When AuCu (space group R-3m) is calculated with EAM (force field), the cell volume (hexagonal axes) is 87.91 Å³ and the number of atoms in the cell is 6. When Li2CuVSe2S2 (space group Cmm2) is calculated with DFT (r2SCAN), the volume of the conventional unit cell is 397.1 Å³ and the number of formula units Z is 2. When Mg5NiZn4 (space group P4/mmm) is calculated with DFT (r2SCAN), the unit cell volume is 164.3 Å³ and the number of atoms in the cell is 10. When CrRuPd6 (space group P4/mmm) is calculated with DFT (r2SCAN) (remark: doubtful), the unit cell volume (8 atoms) is 118.7 Å³. When Y2LuNi3In3 (space group Amm2) is calculated with DFT-PBEsol, the conventional cell volume is 344.9 Å³, the number of atoms in the cell is 18 and the volume per atom is 19.16 Å³. When SnGe3 (space group Pmn21) is calculated with GFN1-xTB (tight binding), the volume of the unit cell (8 atoms) is 208.3 Å³ and the volume per atom is 26.03 Å³. We ran DFT (r2SCAN) on HfO2 (space group Pbcn) and found that its unit-cell volume (Z = 4) is 147.0 Å³. When SnGaBO4 (space group Pnma) is calculated with DFT-PBEsol, the unit-cell volume (Z = 4) is 338.5 Å³.